Computed values

r2SCAN gives Ti3VS6 (space group R-3) a formation energy of -1.56 eV/atom.